Computed values

## Ni13Eu3B2 (P6/mmm), recoil-free γ-ray resonance absorption by europium-151
r²SCAN results
site-averaged isomer shift δ_IS (rel. to EuF3): -2.6 mm/s